Simulation summary

Calculations on monoclinic CuSiF6·4H2O (P21/c, No. 14) with r2SCAN+U+rVV10 yield a dNN(H–O) of 0.98 Å, a dNN(Si–F) of 1.67 Å, a dNN(H–F) of 1.70 Å and a dNN(Cu–O) of 1.96 Å.
Calculations on monoclinic PbGaO2Cl (P21/m, No. 11) with r2SCAN+rVV10 yield a dNN(Ga–O) of 1.87 Å, a dNN(Ga–Cl) of 2.24 Å and a dNN(Pb–O) of 2.31 Å.
With DFT-r2SCAN, we obtain for tetragonal ScTiAg4Al2 (P4/mmm, No. 123) a dNN(Ag–Al) of 2.78 Å, a dNN(Ti–Ag) of 2.78 Å and a dNN(Sc–Ag) of 2.84 Å.
With DFT-r2SCAN, we obtain for monoclinic Hf4FeCuP2 (Pm, No. 6) a dNN(Cu–P) of 2.31 Å, a dNN(Fe–P) of 2.35 Å, a dNN(Hf–Fe) of 2.62 Å and a dNN(Hf–P) of 2.65 Å.
Calculations on TiPt2Zn (Pmmn) with DFT-r2SCAN yield a dNN(Ti–Pt) of 2.65 Å and a dNN(Pt–Zn) of 2.71 Å.
With r2SCAN+rVV10, we obtain for hexagonal TbYH2I4 (P-6m2, No. 187) a dNN(Tb–H) of 2.30 Å, a dNN(Y–H) of 2.30 Å, a dNN(Tb–I) of 3.12 Å and a dNN(Y–I) of 3.12 Å.
Calculations on triclinic K2TlVCl6 (P-1, No. 2) with r2SCAN+U+rVV10 yield a dNN(V–Cl) of 2.38 Å, a dNN(Tl–Cl) of 3.05 Å and a dNN(K–Cl) of 3.11 Å.
With DFT-r2SCAN, we obtain for Y2Ni3Al (P63/mmc) a dNN(Ni–Al) of 2.53 Å and a dNN(Y–Ni) of 2.92 Å.
With DFT-r2SCAN, we obtain for monoclinic La5Sn2 (C2/c, No. 15) a La–La nearest-neighbor distance of 3.27 Å and a dNN(La–Sn) of 3.28 Å.
Calculations on monoclinic TiP3O9 (titanium metaphosphate) (Cc, No. 9) with r2SCAN+U yield a dNN(P–O) of 1.49 Å and a dNN(Ti–O) of 2.01 Å.
Calculations on monoclinic UNb2O6 (C2/m, No. 12) with r2SCAN+U yield a dNN(Nb–O) of 1.97 Å and a dNN(U–O) of 2.22 Å.
With DFT-r2SCAN, we obtain for trigonal Tc2H (P-3m1, No. 164) a dNN(Tc–H) of 2.00 Å.